{"compound": "trigonal Cd2ZnS2Se", "space_group": "P3m1, no. 156", "method": "Stillinger-Weber (force field)", "conventional cell volume [Å³]": 144.0, "number of formula units Z": 1}
{"compound": "tetragonal Ta3HfC4 (tantalum hafnium carbide)", "space_group": "P4/mmm, no. 123", "method": "DFT-PBE", "conventional cell volume (Z = 1) [Å³]": 92.03, "volume per atom [Å³]": 11.50}